monoclinic K3NaO6Th2 (C2/c), Na-site Ho
functional: r2SCAN with HSE06 band edges
remark: further charges may be stable
unpaired electrons outside 4f shells (charge +2): 0.00
unpaired electrons outside 4f shells (charge +1): 1

SmOF (R-3m), interstitial Sm
functional: r2SCAN with HSE06 band edges
unpaired electrons outside 4f shells (charge +3): 0.00
unpaired electrons outside 4f shells (charge +2): 1
unpaired electrons outside 4f shells (charge +1): 2
unpaired electrons outside 4f shells (charge 0): 1
unpaired electrons outside 4f shells (charge -1): 0.00

double perovskite Sr₂DyNbO₆, Dy_{Sr}
functional: r2SCAN with HSE06 band edges
remark: further charges may be stable
unpaired electrons outside 4f shells (charge +1): 0.00
unpaired electrons outside 4f shells (charge 0): 1